r²SCAN+rVV10 predicts that AgBaBiCl6 [P-31c] has a field gradient Vzz (Ag) of 1.97 ×10²¹ V/m², a field gradient's asymmetry (Ag) of 0.00, a field gradient Vzz (Ba) of 6.57 ×10²¹ V/m², a field gradient's asymmetry (Ba) of 0.00, a quadrupole coupling size (Ba) of 37.5 MHz and a highest NQR line (Ba) of 18.8 MHz.

r²SCAN+rVV10 gives the (001) surface of KTiPSe5 [C2/m] a surface ionization energy of 5.78 eV.

DFT (r2SCAN) gives Ba2Cu2HgO6Sr [P4/mmm] a sizes of spin moments (with spin-orbit coupling, Cu) of 0.47 μB.

r²SCAN+rVV10 predicts that rhombohedral Sb [R-3m] has a vibrational free energy (50 K) of 18 meV/atom, a vibrational free energy (100 K) of 10 meV/atom, a vibrational free energy (200 K) of -19 meV/atom, a vibrational free energy (298 K) of -61 meV/atom, a vibrational free energy (600 K) of -232 meV/atom and a vibrational free energy (1000 K) of -519 meV/atom.